We ran r2SCAN+D3(BJ)-ATM on LaAuZnSb2 [P3m1, trigonal] and found that its calculated electronic band gap is 0.00 eV.

When AlB4N5 [I-4m2, tetragonal] (-1% uniaxial strain along [110]) is calculated with evGW0@r2SCAN, the calculated electronic band gap is 4.65 eV.

We ran DFT-LDA on ordered Hf2TiSi0.5Ge1.5 [Amm2, orthorhombic] (+2.4% uniaxial strain along [100]) and found that its calculated electronic band gap is 0.00 eV.

When Mg8Si7PoF48 [R-3, rhombohedral] is calculated with hybrid DFT (HSE06), the calculated electronic band gap is 7.62 eV.

We ran hybrid DFT (HSE06) on Sr3As4O12I2 [P-3, trigonal] and found that its calculated electronic band gap is 3.84 eV.

When ZrNi6Zn [P-6m2, hexagonal] is calculated with HISS, the calculated electronic band gap is 0.00 eV.

When Ca3PbSe4 [Pmmm] is calculated with hybrid DFT (HSE06), the calculated electronic band gap is 2.44 eV.

We ran DFT (r2SCAN) on Ba2HfIrO6 [P6_3/mmc, hexagonal] and found that its calculated electronic band gap is 0.00 eV.